Calculated properties

Formula & Space group & Method & Remark & Ratio of bulk to shear moduli (K/G) & Longitudinal speed of sound [km/s] & Transverse sound velocity [km/s] & Average sound velocity [km/s] & θ$_{D}$ [K] & κ$_{ph}$,min [W/m-K] \\
\hline
HgPdP2O7 & C2/c & r²SCAN & - & 1.94 & 3.73 & 2.06 & 2.30 & 285 & 0.76 \\
C$_{6}$H$_{15}$N$_{3}$OP$_{2}$ & P-3, no. 147 & r2SCAN+rVV10 & - & 1.82 & 3.84 & 2.16 & 2.41 & 349 & 1.1 \\
Pr$_{3}$Tl$_{5}$ & Cmcm, no. 63 & r²SCAN & metallic, and in good metals electrons carry most of the heat & 2.35 & 2.93 & 1.52 & 1.71 & 165 & 0.35 \\
TiFeIn$_{5}$ & P4/mmm, no. 123 & r²SCAN & metallic, and in good metals electrons carry most of the heat & 2.24 & 3.81 & 2.01 & 2.25 & 244 & 0.58 \\
La2Rh4IrB4 & Fmmm & r²SCAN & metallic, and in good metals electrons carry most of the heat & 2.07 & 5.74 & 3.11 & 3.47 & 426 & 1.1 \\
CuSc2B4O10 & P21/c & r²SCAN & - & 1.63 & 9.40 & 5.46 & 6.06 & 888 & 2.7 \\
Nb$_{6}$WRh & I4/mmm, no. 139 & r²SCAN & metallic, and in good metals electrons carry most of the heat & 2.75 & 5.48 & 2.71 & 3.04 & 351 & 0.91 \\
FeSi-type osmium monosilicide & P2$_{1}$3, no. 198 & r²SCAN & - & 2.54 & 5.04 & 2.56 & 2.87 & 359 & 1.0 \\
LaZn$_{3}$Ga$_{3}$ & P2$_{1}$/m, no. 11 & r²SCAN & metallic, and in good metals electrons carry most of the heat & 1.98 & 4.20 & 2.31 & 2.57 & 289 & 0.70 \\
C$_{12}$H$_{18}$Dy$_{2}$N$_{2}$NiO$_{20}$ & P-1, no. 2 & r2SCAN+U+rVV10 & - & 2.78 & 3.75 & 1.85 & 2.08 & 283 & 0.87 \\
Y$_{2}$Ag & Cmcm, no. 63 & r²SCAN & metallic, and in good metals electrons carry most of the heat & 1.88 & 4.04 & 2.25 & 2.51 & 249 & 0.53 \\
CuTa$_{4}$S$_{8}$ & F-43m, no. 216 & r²SCAN & metallic, and in good metals electrons carry most of the heat & 2.36 & 4.59 & 2.39 & 2.67 & 299 & 0.74 \\
YScP & I4/mmm, no. 139 & r²SCAN & metallic, and in good metals electrons carry most of the heat & 1.46 & 6.10 & 3.65 & 4.04 & 436 & 0.98 \\
TiTaZn$_{4}$ & F-43m, no. 216 & r²SCAN & metallic, and in good metals electrons carry most of the heat & 1.76 & 5.18 & 2.95 & 3.27 & 399 & 1.0 \\
LaPdAu$_{2}$ & Cmcm, no. 63 & r²SCAN & metallic, and in good metals electrons carry most of the heat & 4.13 & 3.39 & 1.45 & 1.64 & 176 & 0.45 \\
Cu$_{3}$TiO$_{4}$ & P2/m, no. 10 & r2SCAN+U & - & 3.41 & 6.05 & 2.78 & 3.13 & 414 & 1.3 \\
BaMgSn & Pnma, no. 62 & r²SCAN & - & 1.45 & 3.71 & 2.23 & 2.47 & 230 & 0.45 \\
Mg$_{2}$O(SO$_{4}$) & C2/m, no. 12 & r²SCAN & - & 1.79 & 6.54 & 3.70 & 4.11 & 526 & 1.4 \\
SrCo$_{2}$Ga$_{2}$ & I4/mmm, no. 139 & r²SCAN & metallic, and in good metals electrons carry most of the heat & 1.50 & 4.10 & 2.44 & 2.70 & 304 & 0.72 \\
TiGeTe$_{4}$ & Cmc2$_{1}$, no. 36 & r2SCAN+rVV10 & - & 1.42 & 3.03 & 1.82 & 2.02 & 197 & 0.40 \\
C$_{4}$H$_{8}$MnN$_{2}$O$_{6}$ & C2/c, no. 15 & r2SCAN+U+rVV10 & - & 2.34 & 4.31 & 2.25 & 2.51 & 351 & 1.1 \\
Cr5Ge3 & I4/mcm & r²SCAN & metallic, and in good metals electrons carry most of the heat & 1.55 & 4.78 & 2.81 & 3.12 & 379 & 0.96 \\
Sr2Ti2O5 & Pbam & r2SCAN+U & metallic, and in good metals electrons carry most of the heat & 1.66 & 6.65 & 3.84 & 4.26 & 536 & 1.4 \\
Mn$_{2}$PtGa & P4/mmm, no. 123 & r²SCAN & metallic, and in good metals electrons carry most of the heat & 2.34 & 4.46 & 2.33 & 2.60 & 318 & 0.85 \\
Y$_{2}$CoRhAl$_{4}$ & Amm2, no. 38 & r²SCAN & metallic, and in good metals electrons carry most of the heat & 1.97 & 5.61 & 3.09 & 3.44 & 389 & 0.95 \\
CsHgBr3 & P3121 & r2SCAN+rVV10 & - & 3.58 & 2.00 & 0.90 & 1.02 & 92 & 0.19 \\
Hg$_{3}$BeTe$_{4}$ & P-43m, no. 215 & r2SCAN+rVV10 & - & 2.73 & 3.06 & 1.52 & 1.71 & 161 & 0.34 \\
Li$_{3}$NdBi$_{2}$ & P-3m1, no. 164 & r²SCAN & metallic, and in good metals electrons carry most of the heat & 1.31 & 3.46 & 2.13 & 2.35 & 243 & 0.52 \\
Pt3Cu2Al & Cmmm & r²SCAN & metallic, and in good metals electrons carry most of the heat & 2.92 & 4.54 & 2.20 & 2.47 & 308 & 0.87 \\
TiRh$_{2}$ & Pnma, no. 62 & r²SCAN & metallic, and in good metals electrons carry most of the heat & 2.82 & 5.87 & 2.88 & 3.23 & 397 & 1.1 \\
ordered Ta$_{0.5}$Nb$_{2.5}$W$_{2}$ & P4/mmm, no. 123 & r²SCAN & metallic, and in good metals electrons carry most of the heat & 3.81 & 4.79 & 2.11 & 2.38 & 276 & 0.76 \\
FeNi$_{2}$Pd$_{6}$ & Fmmm, no. 69 & r²SCAN & metallic, and in good metals electrons carry most of the heat & 2.58 & 5.07 & 2.56 & 2.87 & 357 & 0.99 \\